Co6Ti4ScLu (I4/mmm) (at 7.5 GPa) was studied in PBEsol+DMFT, where its Sommerfeld coefficient equals 47.09 mJ/(mol K²).
L12 Co3Ti (Pm-3m) (uniaxial [111] strain of -1.5%) was studied in PBEsol+DMFT, where its Sommerfeld coefficient equals 21.096 mJ/(mol K²).
Within PBEsol+DMFT, PtRhW(110) surface (I4mm) (3.9 Å thick layer) is found to have a Sommerfeld coefficient of 5.004 mJ/(mol K²).
Co5Ti (Cm) was studied in PBEsol+DMFT, where its Sommerfeld coefficient equals 53.646 mJ/(mol K²).
Within PBEsol+DMFT, FeGe2 (iron digermanide) (I4/mcm) (uniaxial [001] strain of -1.5%) is found to have a Sommerfeld coefficient of 33.06 mJ/(mol K²).
TaNi7 (Fm-3m) (on the lattice of CrNi7) was studied in PBEsol+DMFT, where its Sommerfeld coefficient equals 40.120 mJ/(mol K²).
Within PBEsol+DMFT, D019 Ti3In (P63/mmc) is found to have a Sommerfeld coefficient of 11.956 mJ/(mol K²).
A (110) thin film of GaV2 (about 11 Å thick, with tin in place of the outermost gallium) was studied in PBEsol+DMFT, where its Sommerfeld coefficient equals 17.394 mJ/(mol K²).